DFT results

AgBi2RuO6 (R3, No. 146), 300 K
functional: r2SCAN
cubic forces at classical thermal displacements percent of harmonic: 17
four phonon percent of heat carrying phonons scattering: 18
tunnelling percent of conductivity: 42

PbS (lead sulfide) (I4/mmm, No. 139)
functional: rev-vdW-DF2
bulk modulus: 57 GPa
expt.: PbS (galena, Fm-3m): bulk modulus 52.88 GPa (298 K)

cubic perovskite cesium cadmium fluoride
functional: PBEsol
onset of strong absorption (10 per μm): 5.417 eV
reflectance at 589 nm: 6.461 %
refractive index at 589 nm: 1.682
extinction coefficient at 589 nm: 0.000
refractive index at 193 nm: 1.916
extinction coefficient at 193 nm: 0.550

ordered Sn0.25Ge0.5Si0.25Se2 (P2, No. 3), indium substitutional on germanium (site 2 of 2), site fraction 1/8
functional: BEEF-vdW
remark: doubtful: the moment doesn't fit the electron count, so bands are partly filled on this k-mesh
calculated widest gap near the Fermi level: 1.621 eV
calculated gap between filled and empty levels: 0.000 eV

SrMnNiGa2 (C2, No. 5)
functional: HSE06
calculated band gap: 0.00 eV

GaAlIn3BAs6 (Cm, No. 8)
functional: PET-OMat-S+D3(BJ) (machine-learned potential)
longitudinal speed of sound in a polycrystal: 4.550 km/s
transverse speed of sound in a polycrystal: 2.491 km/s
elastic Debye temperature: 287.8 K

SrMg2In2 (I4/mmm)
functional: r2SCAN
field gradient Vzz (Sr): 2.58 ×10²¹ V/m²
field gradient's asymmetry (Sr): 0.00
quadrupole coupling size (Sr): 19.0 MHz
highest NQR line (Sr): 3.17 MHz
field gradient Vzz (Mg): -0.44 ×10²¹ V/m²
field gradient's asymmetry (Mg): 0.00

Y8Rh5C12 (C2/m, No. 12)
functional: r2SCAN
mean Bader basin volume (Y): 14.0 Å³
mean Bader basin volume (Rh): 20.9 Å³
mean Bader basin volume (C): 12.4 Å³

Ba2ZnFeO6 (Fm-3m, No. 225)
functional: r2SCAN+U
interband ε2 (0.5 eV): 7.5
interband ε2 (0.75 eV): 2.5
interband ε2 (1 eV): 3.8
interband ε2 (1.25 eV): 6.3
interband ε2 (1.5 eV): 14
interband ε2 (2 eV): 5.3

Zr2InN, (11-20) film, about 10 Å thick (on the ordered crystal's own axes)
functional: r2SCAN
calculated band gap: 0.00 eV

AgPd3O6 (Cmmm, No. 65)
functional: r2SCAN
states at the Fermi level per eV per atom of its element (Ag 4d): 0.38
states at the Fermi level per eV per atom of its element (Pd 4d): 0.23
states at the Fermi level per eV per atom of its element (O 2p): 0.14

CsNa2AuO2 (Pnnm)
functional: r2SCAN
nearest neighbours (Au–O): 2.01 Å
nearest neighbours (Na–O): 2.26 Å
nearest neighbours (Cs–O): 3.20 Å

Li2TlCrF6 (C2/c)
functional: r2SCAN+U
nearest neighbours (Li–F): 1.82 Å
nearest neighbours (Cr–F): 1.90 Å
nearest neighbours (Tl–F): 2.63 Å

NaSrSb (P63/mmc), +0.5% uniaxial strain along [1-100]
functional: LDA
energy relative to the unstrained cell: 0.043 meV/atom
uniaxial stress, positive in tension: 0.095 GPa

Ni5S8 (F-43m)
functional: r2SCAN
interband ε2 (0.5 eV): 24
interband ε2 (0.75 eV): 40
interband ε2 (1 eV): 31
interband ε2 (1.25 eV): 36
interband ε2 (1.5 eV): 23
interband ε2 (2 eV): 15

Sc6NiRu2Ir3 (C2/m, No. 12), [010] axis strained uniaxially by +3%
functional: r2SCAN
lowest optical phonon at the zone centre (negative if imaginary): 104.8 cm⁻¹

Cs2ThPuS4 (P2/m, No. 10)
functional: r2SCAN+rVV10
states at the Fermi level: 0.40 per eV per atom

KIn2TaCl8 (P-1, No. 2)
functional: r2SCAN+rVV10
electron mass within layers: 5.2 m_e
electron density of states mass: 5.5 m_e
effective density of conduction states at 300 K: 3.2e+20 per cm³
distance to the next conduction band: 0.02 eV
hole mass: 1.1 m_e
hole mass within layers: 0.93 m_e

Ta4Nb4Mo3 (C2/m)
functional: r2SCAN
resistivity times mean free path along worst axis: 8.50 ×10⁻¹⁶ Ω m²

Na2Cr2PaS6 (C2/m, No. 12)
functional: r2SCAN
states at Fermi level with spin-orbit coupling: 0.40 per eV per atom

ZrTi2NbGe2 (P4mm, No. 99)
functional: HSE06
calculated band gap: 0.00 eV

Al2SnO(BO3)2 (R32)
functional: r2SCAN
field gradient Vzz (B): 2.68 ×10²¹ V/m²
field gradient's asymmetry (B): 0.00
quadrupole coupling size (B): 2.63 MHz
highest NQR line (B): 1.32 MHz

rocksaline MgMoN2(10-12)/orthorhombic PbZrO3(001) heterointerface
functional: r2SCAN+rVV10 with HSE06 band edges
valence offset (film less substrate): 2.39 eV
conduction offset (film less substrate): 0.14 eV

ordered Cd0.5Zn0.5SiP2 (I-4, No. 82)
functional: r2SCAN + spin-orbit coupling
undoped Seebeck coefficient (a, 900 K): -340 μV/K
undoped Seebeck coefficient (c, 900 K): -154 μV/K